First-principles data

r²SCAN with HSE06 band edges predicts that La on Ba's site in Ba5Si2N6 (space group P212121) (site 4a at 0.09 0.63 0.01, in equilibrium with the phases into which the crystal would decompose) (remark: further charges may be stable) has an E_form (EF at midgap) of -0.04 eV.
MACE-MPA-0 (machine-learned potential) gives scandium cadmium tantalum oxide (ScCd2TaO6) (space group P4/mmm, no. 123) a lowest ω_opt(Γ) (< 0 if imaginary) of -151.9 cm-1.
r2SCAN predicts that a dilute solid solution of aluminum in intermetallic TiPt8 (space group I4/mmm, no. 139) (remark: it replaces Ti; with a chemical potential of -4.39 eV for the replaced atom) has an E_sol relative to the pure solute element of -3.10 eV.
MS1 predicts that titanium nickel germanide (TiNiGe4) (space group F222, no. 22) (remark: doubtful: it includes the strain energy of another functional's geometry) has a formation energy from the elements of -0.12 eV atom⁻¹.
r²SCAN with HSE06 band edges predicts that a S_Cd center in ordered Mg0.8Cd0.2S (space group I-4m2, no. 119) has a ZPL energy for hole capture by the -1 charge state of 2.27 eV, a Franck–Condon shift for hole capture at charge -1 of 1.01 eV, a mean phonon energy of the q → q + 1 hole-capture transition with q = -1 of 24 meV, a lower limit on the Huang–Rhys factor for hole capture by a center of charge -1 of 41.5, a classical energy barrier for hole capture by multiphonon emission at charge -1 of 0.40 eV and a PL peak position for radiative hole capture by the -1 charge state of 1.27 eV.
r²SCAN+rVV10 predicts that Ba2ZnN2(001) (I4/mmm) grown on alumina(100) (C2/m) has an interfacial work of separation of 0.831 J/m², a shortest interatomic distance across the interface of 1.96 Å and a potential step due to the interface dipole of -2.33 eV.
r2SCAN predicts that aragonite CaCO3 (space group Pnma) has a net spin moment of 0.00 μ_B/atom.
r²SCAN+rVV10 predicts that cesium aluminum hydride (CsAlH) (space group R-3m, no. 166) has an average Bader charge of Cs of 0.68 e, an average Bader charge of Al of 0.15 e and an average Bader charge of H of -0.83 e.
r²SCAN+U gives MnO5S (space group P-1, no. 2) a Vzz(S) of -2.74 ×10²¹ V/m², a (Vxx − Vyy)/Vzz at the S site of 0.24, a modulus of the sulfur nuclear quadrupole coupling e²Qq/h of 4.60 MHz and a maximum sulfur nuclear quadrupole resonance (NQR) frequency of 2.32 MHz.
HSE06 predicts that the (10-1) surface of Mn2O(BO3) (space group P21/c) (ending in O (out of Mn2O3B) over Mn2O2B (out of Mn2O3B) and O, from the bulk band edges) has a surface EA of 3.13 eV.
r2SCAN predicts that cobalt manganese chromium sulfide (Co8Mn7CrS16) (space group P-4, no. 81) has a theoretical Eg of 0.00 eV.
HSE06 gives ordered La2Se0.5S2.5 (space group Immm, no. 71) a theoretical min. direct gap of 1.52 eV and a theoretical electronic band gap Eg with SOC included of 1.51 eV.
r2SCAN gives strontium yttrium vanadium oxide (SrY3V4O16) (space group P-4m2, no. 115) a net spin moment of 0.04 μ_B/atom.
r2SCAN gives Au5Zn3In (space group P63/mcm) an ωp of 6.55 eV, an rms band velocity at the Fermi level of 11.3 ×10⁵ m/s, a ρ0λ product of 13.7 ×10⁻¹⁶ Ω m², a minimum unscreened plasma frequency of 6.49 eV, a highest plasma frequency ωp in any direction of 6.58 eV and a resistivity–mean free path product along the best axis of 13.1 ×10⁻¹⁶ Ω m².
HSE06 gives magnesium lithium gallium sulfide (Mg2LiGaS4) (space group I-42m, no. 121) a cell volume per atom of 21.4 Å3/atom.
HSEsol gives a (001) thin film of intermetallic Ca3Mg2In2 (about 10 Å thick (on the ordered crystal's own axes), with Sr for the outermost Ca) a vacuum work function of 2.31 eV.
r2SCAN gives calcium zinc silicide (Ca2Zn5Si3) (space group P4mm, no. 99) an unscreened free-carrier plasma energy ħω_p of 4.33 eV, a smallest principal Drude plasma energy ħω_p of 2.18 eV, a lowest plasmon energy ħω_pl of 13.96 eV, a solar energy absorption of an opaque layer of 47 %, a luminous transmittance T_lum for a 10 nm thin film of 25 % and a spectral extent of optical hyperbolicity of 0.51 eV.
r2SCAN predicts that intermetallic Ba2MgAg4Zn3 (space group P-4m2, no. 115) has a wavelength of the reflectance dip of 490 nm and a reflectivity at the dip wavelength of 67 %.
r2SCAN predicts that intermetallic Sc2MgIn (space group Cmcm, no. 63) has a modulus of elasticity in shear of 34.5 GPa, an E of 87.7 GPa, a Poisson's ratio ν of 0.27, a density of 4.24 g/cm^3, a modulus of hydrostatic compression of 63.4 GPa and an A^U of 2.5.
HSE06 gives a V_O center in barium molybdenum oxide (Ba3MoO6) (space group C2/m, no. 12) (remark: further charges may be stable; The perfect crystal gains by a distortion that a defect or a carrier set off in another calculation, so it is probably unstable at 0 K, and these numbers are for the undistorted form) a charge-state transition level (2+/1+) referenced to the VBM of 2.93 eV and a charge-state transition level (2+/1+) under the CBM of 0.38 eV.
r2SCAN predicts that Ru2MnSn (space group Fm-3m) has an average Bader charge of Ru of -0.68 e, an average Bader charge of Mn of 0.79 e and an average Bader charge of Sn of 0.57 e.
r²SCAN + SOC predicts that intermetallic FeRu3 (space group Pmmn, no. 59) has a Fe orbital magnetic moment (spin quantization axis along c) of 0.060 Bohr magnetons and an orbital contribution to the Fe magnetic moment with spins oriented along the a axis of 0.057 Bohr magnetons.
r2SCAN gives BaCuSe2O6 (space group C2/c, no. 15) (remark: without LO-TO splitting) a highest optical phonon frequency at Γ of 840 cm-1.
r²SCAN+U predicts that Pb4Cu(SO4)2(OH)6 (space group P-1) has an avg. spin mag. moment per Cu (own + induced) of 1 Bohr magnetons.